First-principles data

* Pm-3m Ti3AlN(110) on P212121 Ag2SiO3(001): r²SCAN+rVV10 with HSE06 band edges (remark: this method failed a lab check: a barrier's change between two metals on one substrate) electron barrier 0.26 eV, hole barrier 1.76 eV
* anti-ThCr2Si2-type La$_2$BiO$_2$(101)/hexagonal CdS(0001)B contact, coincidence cell 2: r²SCAN+rVV10 with HSE06 band edges (remark: this method failed a lab check: a barrier's change between two metals on one substrate) electron barrier 0.398 eV, hole barrier 1.79 eV
* MoIr3 on Ge(001): r²SCAN with HSE06 band edges (remark: this method failed its lab check) electron barrier 0.63 eV, hole barrier 0.02 eV
* film of Ta(110) on K-ended KMgF$_3$(001) (cubic perovskite type): r²SCAN+rVV10 with HSE06 band edges electron barrier 2.76 eV